{"formula": "Co2PtPd", "sg": "P4/mmm", "xc": "PBEsol", "average volume per atom [Å³ per atom]": 12.8}
{"formula": "Nb2SeS", "sg": "Pmm2, orthorhombic", "case": "(1,1) superlattice", "xc": "LDA", "average volume per atom [Å³ per atom]": 15.9}
{"formula": "MgAc2PbO6", "sg": "P21/c, monoclinic", "xc": "r2SCAN", "average volume per atom [Å³ per atom]": 14.3}
{"formula": "Ni3Fe8Mn", "sg": "Pmmm, orthorhombic", "xc": "r2SCAN", "average volume per atom [Å³ per atom]": 11.7}
{"formula": "Ba2ZnAg3Sn4", "sg": "P-4m2", "xc": "PBEsol", "average volume per atom [Å³ per atom]": 25.5}
{"formula": "C12H10CuN2O8", "sg": "P-1", "xc": "r²SCAN+rVV10", "average volume per atom [Å³ per atom]": 8.9}
{"formula": "Au11PdSr", "sg": "C2/m, monoclinic", "xc": "r2SCAN", "average volume per atom [Å³ per atom]": 19.2}
{"formula": "Au3CrTi4", "sg": "P4/mmm, tetragonal", "xc": "r2SCAN", "average volume per atom [Å³ per atom]": 16.3}
{"formula": "Sn2Cu5Au", "sg": "Pmm2, orthorhombic", "xc": "SevenNet-l3i5 (machine-learned potential)", "average volume per atom [Å³ per atom]": 15.4}
{"formula": "diiron silicide", "sg": "P-3m1, trigonal", "xc": "PBEsol", "average volume per atom [Å³ per atom]": 10.4}
{"formula": "GeSn6C", "sg": "R3m, rhombohedral", "xc": "GFN1-xTB (tight binding)", "average volume per atom [Å³ per atom]": 28.1}
{"formula": "Hg3Se2Te", "sg": "P3m1", "xc": "WC", "average volume per atom [Å³ per atom]": 31.0}
{"formula": "Sn7Au2Ba3", "sg": "Cmmm, orthorhombic", "xc": "r2SCAN", "average volume per atom [Å³ per atom]": 30.0}
{"formula": "Al2PbS4", "sg": "Cccm, orthorhombic", "xc": "r2SCAN", "average volume per atom [Å³ per atom]": 23.4}
{"formula": "ScPSe4", "sg": "C2/m, monoclinic", "xc": "HSEsol", "average volume per atom [Å³ per atom]": 26.2}
{"formula": "AlCo3La3", "sg": "Cmcm, orthorhombic", "xc": "r2SCAN", "average volume per atom [Å³ per atom]": 22.1}